Calculated properties

crystal, space group, theory, result
tetragonal Al8 Cr4 Ho1, I4/mmm, DFT (PBE), volume of the conventional unit cell (Z = 2) 401.7 Å³
trigonal Li₂HfF₆ (lithium hexafluorohafnate), P-31m, r2SCAN+SOC, cell volume (Z = 1) 97.69 Å³
Pt3Al, Pm-3m, EAM (force field), unit cell volume 60.04 Å³; number of formula units Z 1; volume per atom 15.01 Å³
GaNH2, P3m1, r2SCAN+D3(BJ), volume of the conventional unit cell 40.65 Å³; number of formula units Z 1
rhombohedral lanthanum aluminate, R-3c, r2SCAN meta-GGA, volume of the unit cell (hexagonal axes) 326.3 Å³; number of formula units Z 6
rhombohedral Pb2 S1 Se3 Zn2, R3m, r2SCAN meta-GGA, unit cell volume (hexagonal axes) 684.0 Å³; number of atoms in the cell 24; volume per atom 28.50 Å³
ZrVIrSi2, I-4m2, SevenNet-0 (machine-learned potential), unit-cell volume (Z = 2) 155.4 Å³
cubic Ru3 Ta1, Pm-3m, r2SCAN meta-GGA, unit cell volume 58.04 Å³; number of formula units Z 1
LiCu2Si, Fm-3m, AM05, conventional cell volume (16 atoms) 183.6 Å³
InSbAl2N4, Pm, DFT (PBEsol), unit cell volume 107.9 Å³; number of formula units Z 1
Mg2Si, Pnma, DFT (PBE), unit-cell volume 237.7 Å³; number of atoms in the cell 12; volume per atom 19.81 Å³
antiperovskite Ti₃InN, -, DFT (PBEsol), conventional cell volume (5 atoms) 71.45 Å³